DFT results

r2SCAN+SOC predicts that ScCuSi in #62 (remark: The undoped crystal's own electrons and holes change the coefficient by 10 μV/K or more up to 10²¹ per cm³ at 300 K, up to 10²¹ at 600 K and up to 10²¹ at 900 K, and the second set's often at heavier doping and lower temperature too. Those values hang on the overlap, and on giving electrons and holes the same relaxation time. r2SCAN can close a real gap. HSE06 gives these bands no gap) has an undoped thermopower S at room temperature with relaxation time inversely proportional to the DOS of 0 μV/K, an undoped thermopower S at 600 K with relaxation time inversely proportional to the DOS of 2 μV/K and an undoped thermopower S at 900 K with relaxation time inversely proportional to the DOS of 6 μV/K.